Computed values

r2SCAN predicts that Ca₂MnPt₂ (Immm) has a Ca 3d partial density of states at the Fermi level per eV per Ca atom of 0.32, a Mn 3d partial density of states at the Fermi level per eV per Mn atom of 0.36 and a Pt 5d partial density of states at the Fermi level per eV per Pt atom of 0.14. r2SCAN gives Ba4Zn3Si (Pmm2) a Ba 5d partial density of states at the Fermi level per eV per Ba atom of 0.89, a Zn 3d partial density of states at the Fermi level per eV per Zn atom of 0.007 and a Si 3p partial density of states at the Fermi level per eV per Si atom of 0.40. r2SCAN predicts that CoAu₆Zn₁₂ (R-3m) has a Co 3d partial density of states at the Fermi level per eV per Co atom of 0.86, an Au 5d partial density of states at the Fermi level per eV per Au atom of 0.046 and a Zn 3d partial density of states at the Fermi level per eV per Zn atom of 0.004. r2SCAN predicts that MnNi₂Pd₆ (C2/m) has a Mn 3d partial density of states at the Fermi level per eV per Mn atom of 0.13, a Ni 3d partial density of states at the Fermi level per eV per Ni atom of 0.80 and a Pd 4d partial density of states at the Fermi level per eV per Pd atom of 0.39. r2SCAN+rVV10 predicts that Sr₂GeSbAs (P2₁/m) has a Sr 4d partial density of states at the Fermi level per eV per Sr atom of 0.044, a Ge 4s partial density of states at the Fermi level per eV per Ge atom of 0.047, a Ge 4p partial density of states at the Fermi level per eV per Ge atom of 0.089, a Sb 5s partial density of states at the Fermi level per eV per Sb atom of 0.018, a Sb 5p partial density of states at the Fermi level per eV per Sb atom of 0.21 and an As 4s partial density of states at the Fermi level per eV per As atom of 0.001. r2SCAN gives Sr₂MgGeN (P4/mmm) a Sr 4d partial density of states at the Fermi level per eV per Sr atom of 0.17, a Ge 4s partial density of states at the Fermi level per eV per Ge atom of 0.009, a Ge 4p partial density of states at the Fermi level per eV per Ge atom of 0.92 and a N 2p partial density of states at the Fermi level per eV per N atom of 0.21. r2SCAN predicts that HfZrGe (I4/mmm) has a Hf 5d partial density of states at the Fermi level per eV per Hf atom of 0.78, a Zr 4d partial density of states at the Fermi level per eV per Zr atom of 0.74, a Ge 4s partial density of states at the Fermi level per eV per Ge atom of 0.009 and a Ge 4p partial density of states at the Fermi level per eV per Ge atom of 0.16. r2SCAN+rVV10 predicts that CrVSe₅ (P2₁/m) has a Cr 3d partial density of states at the Fermi level per eV per Cr atom of 0.23, a V 3d partial density of states at the Fermi level per eV per V atom of 0.70 and a Se 4p partial density of states at the Fermi level per eV per Se atom of 0.20.